{"compound": "Sn(SCN)2", "space_group": "P-1", "method": "r2SCAN+rVV10", "Vzz at the Sn nucleus [×10²¹ V/m²]": -17.2, "quadrupole asymmetry parameter for tin": 0.09}
{"compound": "BrCdHSe", "space_group": "No. 12", "method": "r2SCAN+rVV10", "Vzz at the Se nucleus [×10²¹ V/m²]": 28.9, "quadrupole asymmetry parameter for selenium": 0.41, "Vzz at the Br nucleus [×10²¹ V/m²]": -20.7, "quadrupole asymmetry parameter for bromine": 0.55, "absolute value of eQV_zz/h at the bromine nucleus [MHz]": 155, "max. NQR freq. (Br) [MHz]": 81.2}
{"compound": "YZnZr2", "space_group": "No. 99", "method": "r2SCAN", "Vzz at the Y nucleus [×10²¹ V/m²]": -4.72, "quadrupole asymmetry parameter for yttrium": 0.00, "Vzz at the Zn nucleus [×10²¹ V/m²]": -0.94, "quadrupole asymmetry parameter for zinc": 0.00, "absolute value of eQV_zz/h at the zinc nucleus [MHz]": 2.76, "max. NQR freq. (Zn) [MHz]": 0.829}
{"compound": "B2P2N2Br4Cl6", "space_group": "Cmce", "method": "r2SCAN+rVV10", "Vzz at the B nucleus [×10²¹ V/m²]": 0.31, "quadrupole asymmetry parameter for boron": 0.83, "absolute value of eQV_zz/h at the boron nucleus [MHz]": 0.308, "max. NQR freq. (B) [MHz]": 0.171, "Vzz at the P nucleus [×10²¹ V/m²]": -5.65, "quadrupole asymmetry parameter for phosphorus": 0.35}
{"compound": "NiP2Se6", "space_group": "No. 5", "method": "r2SCAN+rVV10", "Vzz at the Ni nucleus [×10²¹ V/m²]": 2.91, "quadrupole asymmetry parameter for nickel": 0.17, "absolute value of eQV_zz/h at the nickel nucleus [MHz]": 11.4, "max. NQR freq. (Ni) [MHz]": 5.73, "Vzz at the P nucleus [×10²¹ V/m²]": -0.69, "quadrupole asymmetry parameter for phosphorus": 0.33}
{"compound": "C4H2N3O4Rb", "space_group": "P21/c", "method": "r2SCAN+rVV10", "Vzz at the Rb nucleus [×10²¹ V/m²]": -5.45, "quadrupole asymmetry parameter for rubidium": 0.40, "absolute value of eQV_zz/h at the rubidium nucleus [MHz]": 17.6, "max. NQR freq. (Rb) [MHz]": 9.04}
{"compound": "InIr5Si2Y2", "space_group": "No. 127", "method": "r2SCAN", "Vzz at the Si nucleus [×10²¹ V/m²]": -1.52}
{"compound": "AlGe2In2RhSc3", "space_group": "No. 38", "method": "r2SCAN", "Vzz at the Al nucleus [×10²¹ V/m²]": -3.29, "quadrupole asymmetry parameter for aluminum": 0.39, "absolute value of eQV_zz/h at the aluminum nucleus [MHz]": 11.7, "max. NQR freq. (Al) [MHz]": 3.41, "Vzz at the Ge nucleus [×10²¹ V/m²]": -6.99, "quadrupole asymmetry parameter for germanium": 0.34}